Computed values

Li6CoCl8 (Fm-3m, cubic) by r²SCAN → elongation at peak tensile stress 20 %, ideal tensile strength along ⟨100⟩ 3.06 GPa